Simulation summary

Calculations on Au12CuMg3 (space group P4/mmm, tetragonal) with r²SCAN yield an interband ε2 (0.5 eV) of 86, an interband ε2 (0.75 eV) of 31, an interband ε2 (1 eV) of 13, an interband ε2 (1.25 eV) of 6.9, an interband ε2 (1.5 eV) of 4.7 and an interband ε2 (2 eV) of 4.2.
Calculations on Au3CuLa2Ge4 (space group P-4m2, tetragonal) with r²SCAN yield an interband ε2 (0.5 eV) of 63, an interband ε2 (0.75 eV) of 34, an interband ε2 (1 eV) of 24, an interband ε2 (1.25 eV) of 19, an interband ε2 (1.5 eV) of 19 and an interband ε2 (2 eV) of 20.
With r²SCAN, we obtain for Zr3RuGa3Ge2 (space group P-62m) an interband ε2 (3 eV) of 23 and an interband ε2 (5 eV) of 12.
Calculations on La4SiBiTe2 (space group P2/m) with r2SCAN+rVV10 yield an interband ε2 (0.5 eV) of 0.69, an interband ε2 (0.75 eV) of 0.29, an interband ε2 (1 eV) of 1.5, an interband ε2 (1.25 eV) of 6.0, an interband ε2 (1.5 eV) of 8.7 and an interband ε2 (2 eV) of 6.8.
Calculations on Fr3Cu2Br7 (space group I4/mmm) with r2SCAN+rVV10 yield an interband ε2 (3 eV) of 0.15 and an interband ε2 (5 eV) of 1.2.
With r²SCAN, we obtain for SnTi3CN (space group P-3m1, trigonal) an interband ε2 (0.5 eV) of 76, an interband ε2 (0.75 eV) of 55, an interband ε2 (1 eV) of 37, an interband ε2 (1.25 eV) of 36, an interband ε2 (1.5 eV) of 22 and an interband ε2 (2 eV) of 18.
With r²SCAN, we obtain for Ir3In2S2 (space group R-3m) an interband ε2 (0.5 eV) of 11, an interband ε2 (0.75 eV) of 4.9, an interband ε2 (1 eV) of 5.3, an interband ε2 (1.25 eV) of 14, an interband ε2 (1.5 eV) of 23 and an interband ε2 (2 eV) of 20.
With r²SCAN, we obtain for Mn2MoAl (space group Fm-3m) an interband ε2 (0.5 eV) of 24, an interband ε2 (0.75 eV) of 28, an interband ε2 (1 eV) of 23, an interband ε2 (1.25 eV) of 23, an interband ε2 (1.5 eV) of 21 and an interband ε2 (2 eV) of 17.
Calculations on Al5Ni4Ta (space group P4/mmm, tetragonal) with r²SCAN yield an interband ε2 (3 eV) of 12 and an interband ε2 (5 eV) of 9.7.
Calculations on Sc6Si2SbSe3 (space group C2/m, monoclinic) with r²SCAN yield an interband ε2 (0.5 eV) of 1.1, an interband ε2 (0.75 eV) of 5.2, an interband ε2 (1 eV) of 10, an interband ε2 (1.25 eV) of 14, an interband ε2 (1.5 eV) of 15 and an interband ε2 (2 eV) of 13.
With r²SCAN, we obtain for GaAu4La2Ge3 (space group P-4m2, tetragonal) an interband ε2 (0.5 eV) of 47, an interband ε2 (0.75 eV) of 34, an interband ε2 (1 eV) of 23, an interband ε2 (1.25 eV) of 16, an interband ε2 (1.5 eV) of 15 and an interband ε2 (2 eV) of 20.
Calculations on YSc4Cu5 (space group P4/mmm) with r²SCAN yield an interband ε2 (3 eV) of 7.4 and an interband ε2 (5 eV) of 8.0.
With r²SCAN, we obtain for Mg6ScY (space group P4/mmm, tetragonal) an interband ε2 (3 eV) of 12 and an interband ε2 (5 eV) of 3.9.
Calculations on RhIrTe4 (space group P2/m) with r2SCAN+rVV10 yield an interband ε2 (3 eV) of 13 and an interband ε2 (5 eV) of 8.1.
Calculations on AlZn5Ag2Mg2 (space group P4/mbm, tetragonal) with r²SCAN yield an interband ε2 (0.5 eV) of 128, an interband ε2 (0.75 eV) of 109, an interband ε2 (1 eV) of 100, an interband ε2 (1.25 eV) of 53, an interband ε2 (1.5 eV) of 34 and an interband ε2 (2 eV) of 21.
With r²SCAN, we obtain for Mg8PdSn2 (space group Immm) an interband ε2 (0.5 eV) of 32, an interband ε2 (0.75 eV) of 35, an interband ε2 (1 eV) of 32, an interband ε2 (1.25 eV) of 30, an interband ε2 (1.5 eV) of 46 and an interband ε2 (2 eV) of 38.